DFT results

HSE run on S4 Sn1 Tl2 Zn1 (C2, #5) finished: volume of the conventional unit cell (Z = 2) = 442.3 Å³, volume per atom = 27.64 Å³
r²SCAN+rVV10 run on Mn2 Si1 W1 (Fm-3m, #225) finished: volume of the conventional unit cell = 188.8 Å³, number of atoms in the cell = 16